Computed values

Task: estimate the PET-OMAD-S (machine-learned potential) result for Al3P2Sb (Imm2, orthorhombic).
Answer: K0 70 GPa

Task: estimate the r2SCAN+rVV10 result for YGdCs2S4 (P-3m1, trigonal).
Answer: in-plane (ab) hole effective mass 1.0 m_e and c-axis hole effective mass 8.4 m_e

Task: estimate the HSE06 with spin–orbit coupling result for conduction-band electrons in SnS2 (R-3m, rhombohedral).
Answer: thermopower at 300 K for a doping level of 1e+18 cm⁻³ -540 uV/K, thermopower at 300 K for a doping level of 1e+19 cm⁻³ -343 uV/K, thermopower at 300 K for a doping level of 1e+20 cm⁻³ -159 uV/K and thermopower at 300 K for a doping level of 1e+21 cm⁻³ -47 uV/K

Q: What does DFT-r2SCAN give for PtBiSe (P3m1, trigonal)?
A: The Vzz(Bi) is 16.8 ×10²¹ V/m², the quadrupole asymmetry parameter for bismuth is 0.00, the magnitude of CQ(Bi) is 172 MHz, the highest zero-field quadrupole resonance frequency of the Bi nuclei is 28.6 MHz, the Vzz(Se) is 1.80 ×10²¹ V/m² and the quadrupole asymmetry parameter for selenium is 0.00.

Task: estimate the r2SCAN+U result for TiCuNa2O4 (C2/m, monoclinic).
Answer: crystallographic density Dx 4.32 g cm⁻³ and ΔE vs. competing phases 29 meV per atom

Task: estimate the DFT-r2SCAN result for TiHfP2 (P63mc, hexagonal).
Answer: Hf 5d PDOS per atom integrated over occupied states 3.2, Ti 3d PDOS per atom integrated over occupied states 2.9, EF-referenced center of mass of the occupied Ti 3d partial DOS -2.72 eV, P 3p PDOS per atom integrated over occupied states 3.8 and EF-referenced center of mass of the occupied P 3p partial DOS -4.00 eV

Task: estimate the r2SCAN+SOC result for SnGa2Y3Ge (Cm, monoclinic).
Answer: formation energy per atom -0.82 eV per atom

Q: What does r2SCAN+rVV10 give for ZrO2-HfO2-Nb2O5-SrO glass (29.4 mol% HfO2, 16.9 mol% SrO and 13 mol% Nb2O5, balance ZrO2) (remark: a learned potential made the glass)?
A: The phonon heat capacity Cv(100 K) in the harmonic approximation is 0.163 J/g·K, the phonon heat capacity Cv(150 K) in the harmonic approximation is 0.245 J/g·K, the phonon heat capacity Cv(200 K) in the harmonic approximation is 0.308 J/g·K, the phonon heat capacity Cv(250 K) in the harmonic approximation is 0.354 J/g·K, the phonon heat capacity Cv(300 K) in the harmonic approximation is 0.388 J/g·K and the phonon heat capacity Cv(400 K) in the harmonic approximation is 0.432 J/g·K.

Q: What does GFN1-xTB (tight binding) give for cubic spinel Ga2ZnO4?
A: The lowest optical phonon frequency at Γ (imaginary shown as negative) is 69.91 cm^-1.

Q: What does DFT-r2SCAN give for Ta4Eu5O15 (P-3m1, trigonal)?
A: The unsigned on-site spin magnetic moment (Eu, w/ SOC) is 6.67 μB and the net spin magnetic moment including spin–orbit interaction is 6.95 μB per formula unit.

Task: estimate the r2SCAN+rVV10 result for UYCs2Se4 (P2/m, monoclinic).
Answer: depth of the opposite-spin VBM below the overall VBM 2.16 eV and E_CBM(opposite spin) − E_CBM 0.20 eV

Q: What does DFT-r2SCAN give for Cu4Y3Si2 (P-62m, hexagonal)?
A: The λ at the reflectance dip is 580 nm and the dip reflectivity R_dip is 44 %.

Q: What does r2SCAN+U give for the (10-10) surface of 4H-SrMnO3 (P63/mmc) (ending in half a plane of Sr2O2 over 2 O)?
A: The surface formation energy is 1.07 J/m^2.

Task: estimate the DFT-r2SCAN result for the (100) surface of CsRb2SiF7 (P4/mbm) (ending in Rb over F).
Answer: isotropic surface stress f (tensile positive) 0.1 N/m

Q: What does HSE06 with spin–orbit coupling give for holes in CaMoO4 (I41/amd) (remark: The holes are so heavy that they may hop rather than move in bands, which the calculation assumes)?
A: The peak τ-scaled power factor σS²/τ at 300 K is 19 ×10¹⁰ W/(m K² s), the peak τ-scaled power factor σS²/τ at 600 K is 36 ×10¹⁰ W/(m K² s) and the peak τ-scaled power factor σS²/τ at 900 K is 41 ×10¹⁰ W/(m K² s).

Q: What does r2SCAN+rVV10 give for V3TaSe8 (R-3m, rhombohedral)?
A: The average atomic basin volume of tantalum from Bader analysis is 12.9 Å3, the average atomic basin volume of vanadium from Bader analysis is 9.9 Å3 and the average atomic basin volume of selenium from Bader analysis is 27.3 Å3.

Task: estimate the r2SCAN+rVV10 result for BiInWSe5 (P-3).
Answer: net magnetization 0.00 μB per atom

Q: What does DFT-r2SCAN give for AlZn4Ca2Si3 (P-4m2, tetragonal)?
A: The unscreened intraband plasma energy is 4.27 eV, the minimum Drude plasma frequency over polarization directions is 1.67 eV, the first (lowest) plasmon energy is 14.12 eV, the solar absorptance αs (opaque) is 47 %, the fraction of daylight transmitted by a 10-nm-thick film is 20 % and the spectral extent of optical hyperbolicity is 0.34 eV.

Task: estimate the r2SCAN+rVV10 result for the (110) face of chalcopyrite SnZnAs2 (I-42d, tetragonal) (As termination above ZnSn).
Answer: surface formation energy 0.80 J/m^2

Task: estimate the DFT-r2SCAN result for GaKPH (P3m1, trigonal) (at 300 K).
Answer: a-axis phonon thermal conductivity κph 5.4 W/m·K, b-axis lattice thermal conductivity 5.4 W/m·K and κL along c 3.3 W/m·K

Task: estimate the r2SCAN with spin–orbit coupling result for electrons in Sr4Zn3F14 (P-62m).
Answer: peak τ-scaled power factor σS²/τ at 300 K 3.1 ×10¹⁰ W/(m K² s), peak τ-scaled power factor σS²/τ at 600 K 8.6 ×10¹⁰ W/(m K² s) and peak τ-scaled power factor σS²/τ at 900 K 15 ×10¹⁰ W/(m K² s)

Q: What does r2SCAN+rVV10 and r2SCAN give for Zn2CdMgSe4 (I-42m, tetragonal)?
A: The strongest infrared line wavenumber is 285 cm^-1, the intensity of the strongest IR band is 385 km/mol, the total IR intensity is 1575 km/mol and the largest ωLO among the polar modes is 329 cm^-1.

Q: What does Stillinger-Weber (force field) give for Zn4CdSe2Te3 (R3m, rhombohedral) (-1% uniaxial strain along [1-100]) (remark: without LO-TO splitting)?
A: The highest-frequency Γ mode without LO–TO splitting is 314 cm^-1.

Task: estimate the DFT-r2SCAN result for Cr2C3N6 (R-3c, rhombohedral) (at 600 K).
Answer: phonon frequency below which 50% of the heat is carried for a grain size of 100 nm 118 cm^-1 and phonon frequency below which 90% of the heat is carried for a grain size of 100 nm 245 cm^-1